La2Al3Ge2 [C2/m] was studied in DFT (r2SCAN) (remark: metallic, and in good metals electrons carry most of the heat), where its bulk over shear modulus equals 1.52, its longitudinal sound speed equals 5.02 km/s, its transverse sound speed equals 2.97 km/s, its mean sound speed equals 3.29 km/s, its Debye temperature equals 347 K and its minimum lattice thermal conductivity equals 0.77 W/(m K).
Within DFT (r2SCAN), the Li(1s) photoemission peak of C4H6F4Li2N2O11S4 [P-1] (reference: lithium, in space group 229) is found to have a binding energy from the valence band top of 53.23 eV, a binding energy shift of -1.47 eV, an initial state part of the shift of -4.76 eV and a screening part of the shift of 3.28 eV.
Within DFT (r2SCAN), Mg6ZnSb [Amm2] is found to have an electrons per atom (filled shells, Zn 3d) of 10, a band centre from the Fermi level (filled shells, Zn 3d) of -7.50 eV, an electrons per atom (filled shells, Sb 5s) of 1.9, a band centre from the Fermi level (filled shells, Sb 5s) of -9.75 eV, an electrons per atom (filled shells, Sb 5p) of 4.7 and a band centre from the Fermi level (filled shells, Sb 5p) of -3.40 eV.
CsPO3 [P21/c] was studied in DFT (r2SCAN), where its distance to the next valence band equals 0.00 eV.
Within DFT (r2SCAN), Cm2O2S [P-3m1] is found to have a mean Bader charge (Cm) of 2.01 e, a mean Bader charge (O) of -1.35 e and a mean Bader charge (S) of -1.33 e.
LaZnPO [P4/nmm] was studied in evGW0, where its calculated band gap equals 1.85 eV. In the lab, it shows a band gap of 1.5 eV (approximate).
Within r2SCAN+rVV10, Ca2Ge(001) on top of tetragonal HfO2(001) is found to have a work of separation of 1.30 J/m² and a shortest distance across of 2.33 Å.
Rb3TcF8 [P63mc] was studied in DFT (r2SCAN), where its nearest neighbours (Tc–F) equals 1.92 Å and its nearest neighbours (Rb–F) equals 2.78 Å.